Calculated properties

At the r2SCAN meta-GGA level, Yb4Si2O7S3 [I41/amd] shows a states at Fermi level with spin-orbit coupling of 1.30 per eV per atom.
According to r2SCAN+rVV10, the (100) surface of Al2MnWO8 [Cmmm] (9.3 Å film) (remark: doubtful: the cell isn't fully relaxed) has a work function of 7.02 eV.
According to r2SCAN meta-GGA, Hf2Nb4Ga3C3 [C2/c] has a states at Fermi level with spin-orbit coupling of 0.28 per eV per atom.
According to r2SCAN+rVV10, orthorhombic BaLaAgTe2S [Cmcm, #63] has an elastic constant (C44) of 27.3 GPa, an elastic constant (C55) of 25.1 GPa and an elastic constant (C66) of 32.6 GPa.
According to r2SCAN meta-GGA, tetragonal ScNiIn5 [P4/mmm, #123] has a resistivity times mean free path along worst axis of 22.2 ×10⁻¹⁶ Ω m².
At the r2SCAN with HSE06 band edges level, Bi vacancy in BiBO3 [P21/c] shows a transition level above valence band (-2/-3) of 1.33 eV and a transition level below conduction band (-2/-3) of 3.10 eV.
According to WC, tetragonal Ca2SbH [P4/nmm, #129] has an energy of formation of -1.01 eV per atom.
According to r2SCAN+U, the (0001) facet of rhombohedral NiRuF6 [R-3, #148] (outermost layer half a layer of Ni, subsurface 3 F) has a surface energy of 0.60 J/m².
According to r2SCAN meta-GGA, Be2AlCN [R3m] (temperature: 300) has a lattice thermal conductivity along c at 300 K by the Boltzmann equation in r2SCAN of 45.99 W/(m K).
At the MS-PBEl level, C16H28AgN2O2 [C2/c] (remark: doubtful: it includes the strain energy of another functional's geometry) shows an energy of formation of -0.15 eV per atom.
According to DFT (PBEsol), tetragonal BaCoNiP2 [I-4m2, #119] has a density of states within about 0.2 eV of the Fermi level of 0.893 states/eV per atom, a spin polarisation near the Fermi level of -10.75 %, a shear modulus (Hill average) of 41.33 GPa, a Young's modulus (Hill average) of 107.0 GPa, an elastic constant C11 of 166.8 GPa and an elastic constant C12 of 26.66 GPa.
At the r2SCAN meta-GGA level, the (010) facet of orthorhombic NaAg3O2 [Ibam, #72] (outermost layer half a layer of Ag, subsurface O, from the bulk band edges) shows a surface electron affinity of 4.24 eV.
According to r2SCAN+U shifted to the HSE06 gap, monoclinic CeZrF7 [P2_1, #4] has a refractive index at long wavelengths of 1.46, an electronic permittivity of 2.12, a refractive index at 589 nm of 1.46, a birefringence at long wavelengths of 0.012, a birefringence at 589 nm of 0.013 and a Abbe number of 83.
According to r2SCAN meta-GGA, ScMg2Zn [F-43m] has a shear modulus of 37 GPa and a Young's modulus of 92 GPa.
At the r2SCAN meta-GGA level, cubic Ta3VC4 [Pm-3m, #221] shows a volume of 10.8 Å³ per atom.
According to PBEsol+DMFT, trigonal PtVTe3S [P3m1, #156] has a calculated band gap of 0.00 eV.
According to r2SCAN+rVV10, orthorhombic LuPoBr [Pmmn, #59] has a nearest neighbours (Lu–Br) of 2.76 Å and a nearest neighbours (Lu–Po) of 3.06 Å.
According to r2SCAN with HSE06 band edges, v_O in trigonal BaBi2O6 [P-31m, #162] (in equilibrium with the phases into which the crystal would decompose) has a formation energy with Fermi level in mid gap of 0.89 eV.
According to r2SCAN meta-GGA, orthorhombic AgSbS2 (silver antimony disulfide) [Pnma, #62] has an energy above hull of 16 meV/atom, a cohesive energy of 3.08 eV/atom, a density of 5.10 g/cm³ and a formation energy with spin-orbit coupling of -0.240 eV/atom. When AgSbS2 (miargyrite, C2/c) is measured, the density is 5.25 g/cm³ (specific gravity of mineral). When AgSbS2 (phase not stated) is measured, the formation enthalpy is -103 kJ/mol (298 K, EMF).
According to r2SCAN+rVV10, non-crystalline Zn–Sn–W–O (22 at.% Zn, 13.4 at.% Sn, 3.9 at.% W and 60.6 at.% O) (remark: a learned potential made the glass) has a density of 6.34 g/cm³.
According to HSE06+D3(BJ), trigonal Ir3P3I5Cl [P31m, #157] has an energy of formation of -0.56 eV per atom.
According to r2SCAN+rVV10, monoclinic Sn6TeSe2S3 [C2/m, #12] has a permittivity at 633 nm (ε1) of 15 and a permittivity at 633 nm (ε2) of 27.
At the rVV10 level, triclinic C8H6O4S2W [P-1, #2] (at 3 GPa) (remark: doubtful: the cell isn't fully relaxed) shows a hole mass (harmonic mean over directions) of 3.725 m_e.
According to GW (G₀W₀@r2SCAN), BeAl2SiN4 [I-42m] has a calculated least direct gap of 5.51 eV, a quasiparticle weight at valence top of 0.80 and a quasiparticle weight at conduction bottom of 0.85.